Calculated properties

hexagonal lithium phosphide in P63/mmc, No. 194, vanadium-for-Li substitution, Wyckoff 4f, x = 1/3, y = 2/3, z = 0.58 by hybrid DFT (HSE06) => (+/2+) level relative to the valence band maximum 0.16 eV, (+/2+) level's depth below the conduction band minimum 1.14 eV, (0/+) level relative to the valence band maximum 1.27 eV, (0/+) level's depth below the conduction band minimum 0.04 eV
ZnBeTe2 in Pmn21, No. 31, Vac_Te defect, at (0, 0.86, 0.23), Wyckoff 2a by DD-RSH-CAM (remark: further charges may be stable) => (0/2+) level relative to the valence band maximum 0.90 eV, (0/2+) level's depth below the conduction band minimum 1.97 eV, (2-/0) level relative to the valence band maximum 1.91 eV, (2-/0) level's depth below the conduction band minimum 0.96 eV
polonium dioxide in Fm-3m, No. 225, Zr_Po defect by r2SCAN with HSE06 band edges (remark: further charges may be stable) => (2+/4+) level relative to the valence band maximum 0.64 eV, (2+/4+) level's depth below the conduction band minimum 1.94 eV, (0/2+) level relative to the valence band maximum 0.76 eV, (0/2+) level's depth below the conduction band minimum 1.82 eV
amorphous ZrSiO4, P on Si's site, mean over sites by DFT (r2SCAN) (remark: the same calculation in HSE06 failed its lab check; a learned potential made the glass) => (0/+) level relative to the valence band maximum 3.90 eV, (-/0) level relative to the valence band maximum 2.80 eV, (-/+) level relative to the valence band maximum 3.35 eV